Formula	Symmetry	Functional	Remark	Result
Ti4C2ON	R-3m, No. 166	r²SCAN	-	unit cell volume (hexagonal axes) 237.6 Å³; number of formula units Z 3; volume per atom 9.900 Å³
Ta8Zr3Nb	C2/m, No. 12	PET-OMAD-S (machine-learned potential)	-	unit cell volume 445.8 Å³; number of formula units Z 2
paramontroseite VO2	Pnma, No. 62	r²SCAN+U	-	unit cell volume 128.2 Å³; number of formula units Z 4
AgAlSiTe4	I-4, No. 82	r²SCAN	-	unit cell volume (Z = 2) 437.5 Å³; volume per atom 31.25 Å³
Mg3Nb2S8	C2/m	r²SCAN	-	unit cell volume (Z = 2) 574.6 Å³
Al3PAsSb	Cm, No. 8	LDA	-	unit cell volume 562.0 Å³; number of formula units Z 4
CsRbSnF6	P3m1	GGA-PBE	-	unit cell volume 176.1 Å³; number of formula units Z 1; volume per atom 19.57 Å³
ZrMn6AlInSn4	P-6m2, No. 187	r²SCAN	-	unit cell volume 241.2 Å³; number of atoms in the cell 13
CsK2I3	P-3m1, No. 164	PBEsol0	-	unit cell volume 282.4 Å³; number of atoms in the cell 6; volume per atom 47.07 Å³
GdSn3	P4/mmm, No. 123	r²SCAN	-	unit cell volume (Z = 1) 103.8 Å³
RbKAgAs	P21/m, No. 11	rev-vdW-DF2	-	unit cell volume (Z = 2) 251.2 Å³
Cs2InSb	Amm2, No. 38	PET-MAD-S 1.6 (machine-learned potential)	-	unit cell volume (Z = 2) 384.9 Å³; volume per atom 48.11 Å³
ZrRhSn	P-62c, No. 190	r²SCAN	-	unit cell volume (18 atoms) 341.6 Å³
Ba2CdSeO6	Fm-3m, No. 225	PBEsol+D3(BJ)	-	unit cell volume 529.6 Å³; number of atoms in the cell 40
HfTa2Al2	P4/mbm, No. 127	GGA-PBEsol	-	unit cell volume 173.6 Å³; number of formula units Z 2
Zr3BeSi3	Cmcm, No. 63	r²SCAN	-	unit cell volume (28 atoms) 459.5 Å³
RhPdPt2	P4/mmm, No. 123	r²SCAN	-	unit cell volume (4 atoms) 59.56 Å³
PbFCl	F-43m	AM05	-	unit cell volume (12 atoms) 279.3 Å³
GeCN2O	P21, No. 4	PET-MAD-S 1.6 (machine-learned potential)	-	unit cell volume 95.08 Å³; number of formula units Z 2; volume per atom 9.508 Å³
VN4	P-1, No. 2	r²SCAN	not the ground state	unit cell volume (5 atoms) 42.71 Å³
TiV2MoSi8	Pmm2, No. 25	GGA-PBE	-	unit cell volume 165.1 Å³; number of atoms in the cell 12; volume per atom 13.76 Å³
PbSi2N4	P21/m, No. 11	optB88-vdW	-	unit cell volume (14 atoms) 186.5 Å³
In3Al2As5	C2/m	GGA-PBEsol	-	unit cell volume (20 atoms) 416.5 Å³
MgCdSe2	I-42d, No. 122	GGA-PBEsol	-	unit cell volume 434.9 Å³; number of formula units Z 4
Ru3CuAl8	Immm	MACE-MPA-0 (machine-learned potential)	-	unit cell volume 334.1 Å³; number of formula units Z 2
Ti5WSb2	P-4m2, No. 115	mBEEF	-	unit cell volume 135.5 Å³; number of formula units Z 1; volume per atom 16.94 Å³
K14Co8O23	C2/m, No. 12	r²SCAN+U	-	unit cell volume (Z = 2) 1552 Å³; volume per atom 17.25 Å³
InGaAlAs3	P3m1, No. 156	PET-OMAD-S (machine-learned potential)	-	unit cell volume (6 atoms) 147.5 Å³; volume per atom 24.59 Å³
Zr4Mn3Fe3Ni2	Amm2, No. 38	r²SCAN	-	unit cell volume (24 atoms) 367.2 Å³
ZnBe2N2	P42/nmc, No. 137	HSE	-	unit cell volume 83.80 Å³; number of formula units Z 2
NaAl(CO3)(OH)2	Imma, No. 74	r²SCAN	-	unit cell volume (40 atoms) 389.6 Å³
TiMoRu3Co3	P4mm, No. 99	PET-OMat-S (machine-learned potential)	-	unit cell volume 103.5 Å³; number of formula units Z 1; volume per atom 12.94 Å³